We ran r2SCAN on MgTaAl2 (P4/mmm, #123) and found that its total magnetization is 0.00 μB per formula unit.
When antiperovskite Y3SnC is calculated with r2SCAN, the total magnetization is 0.00 μB per formula unit.
When Mn3AlAs3 (Cm, #8) is calculated with r2SCAN+rVV10 (remark: the magnetic order is undecided), the total magnetization is 5.00 μB per formula unit.
When Fe3CrV4O16 (C2) is calculated with r2SCAN+U (remark: the magnetic order is undecided), the total magnetization is 0.00 μB per formula unit.
When BaNiO2 (Cmcm, #63) is calculated with PBE, the total magnetization is 0.00 μB per formula unit.
We ran r2SCAN on CoV2F9 (P-3m1, #164) and found that its total magnetization is 0.00 μB per formula unit.
We ran r2SCAN on LuReMn (Imma, #74) and found that its total magnetization is 0.00 μB per formula unit.
When Li3Cu6Cl5 (P4/mmm, #123) is calculated with optB86b-vdW, the total magnetization is 0.00 μB per formula unit.